First-principles data

| Compound | Symmetry | System | Theory | Remark | Result |
|---|---|---|---|---|---|
| monoclinic palladium aluminum silicide Pd8Al2Si | C2/m | - | r²SCAN | metallic, and in good metals electrons carry most of the heat | Pugh's ductility index (B/G) 3.82; longitudinal speed of sound 4.81 km s⁻¹; shear-wave speed cs 2.12 km s⁻¹; average sound speed v_avg 2.39 km s⁻¹; Debye temperature 290 K; minimum lattice thermal conductivity κ_min 0.84 W/(m·K) |
| tetragonal magnesium cadmium zinc selenide Mg2CdZn2Se5 | I-4m2 | neutral vacancy on the Mg sublattice, 30-atom cell, from the pure elements | GGA-PBEsol | - | E_f 4.93 eV |
| monoclinic rubidium thallium yttrium chloride Rb2TlYCl6 | P2_1/c | - | r²SCAN+rVV10 | - | energy offset between the first and second valence bands 0.00 eV |
| Ti2GeSi3 | C2 | - | HSE03+SOC | - | density of states within about 0.2 eV of the Fermi energy 0.309 states/eV per atom |
| orthorhombic potassium lead rhodium oxide KPbRhO4 | Imma | - | r²SCAN | - | nearest-neighbour bond length d(Rh–O) 2.01 Å; nearest-neighbour bond length d(Pb–O) 2.30 Å; nearest-neighbour bond length d(K–O) 2.43 Å |
| rhombohedral P2TeSe6 | R3 | - | r²SCAN+SOC | The undoped crystal's own electrons and holes change the coefficient by 10 μV/K or more up to 10¹⁸ per cm³ at 900 K, and the second set's often at heavier doping and lower temperature too. Those values hang on the gap, and on giving electrons and holes the same relaxation time. r2SCAN usually makes a gap too narrow. HSE06 gives these bands a gap of 1.58 eV | thermoelectric power of the undoped crystal parallel to the a axis at 600 K 300 μV/K; thermoelectric power of the undoped crystal parallel to the a axis at 900 K 305 μV/K; undoped c-axis Seebeck coefficient at 900 K 106 μV/K |
| Ca12Al14O33 | I-4 | - | r²SCAN | - | bandgap pressure coefficient αP 12.1 meV/GPa; calculated dE_g/d ln V -1.27 eV; calculated V(∂Eg^dir/∂V) -1.27 eV; modulus of hydrostatic compression 106 GPa |
| monoclinic tungsten tantalum selenide W2TaSe6 | Cm | - | r²SCAN+D3(BJ) | - | mass density 9.018 g cm⁻³; ⟨dNN⟩ 2.539 Å; lattice parameter along the a axis 12.98 Å; cell parameter along the b axis 3.357 Å; unit-cell parameter c 10.08 Å; interaxial angle β in the conventional cell 121.1 deg |
| L12 TiCo3 | Pm-3m | +3% biaxial strain in the (110) plane, other dimensions held | GGA-PBEsol | - | average band velocity magnitude at EF 2.295 10⁵ m/s; near-EF spin polarization -77.02 %; maximum local spin moment 1.145 μ_B; ΔE vs. the undeformed cell 25.37 meV/atom; average in-plane stress (tensile positive) 12.92 GPa |
| trigonal Y2PCl2 | P-3m1 | - | r²SCAN+rVV10 | - | atomic volume 24.7 Å3/atom |
| TiNiAl3 | Cmcm | - | AM05 | doubtful: it includes the strain energy of another functional's geometry | excess enthalpy over a mechanical mixture of I4/mmm Ti2Al3 and I4/mmm Ni2Al3 142.0 meV/atom |
| rhombohedral Bi2Te3(0001) covered by MAX-phase Ti2GaN(0001) | - | - | r²SCAN+rVV10 | - | shortest film–substrate distance 2.67 Å |
| orthorhombic titanium ruthenium silicide Ti2Ru3Si | Cmmm | - | r²SCAN | - | E_f -0.86 eV atom⁻¹ |
| tetragonal Hg2STe | P-4m2 | +2% biaxial strain in the (001) plane | Stillinger-Weber (force field) | - | atomic volume 29.5 Å3/atom |
| monoclinic potassium scandium neptunium oxide K4ScNp3O12 | C2/m | - | r²SCAN+U | - | magnetization 0.078 T |
| monoclinic Ca2H3B5O11 | C2 | - | r²SCAN | - | mh* along b 2.4 m₀; hole effective mass mh* at 16° from [001] 4.1 m₀; hole effective mass at 16° from the normal to the bc plane 7.3 m₀ |